Simulation summary

## CuSbS₂ (space group Cc, monoclinic), 121Sb Mössbauer parameters
r²SCAN results
site-averaged isomer shift δ_IS (rel. to InSb): -4.46 mm/s

## MgNb₂Ir₃Sb₃ (space group Cc, monoclinic), 121Sb Mössbauer parameters
r²SCAN results
site-averaged isomer shift δ_IS (rel. to InSb): 2.74 mm/s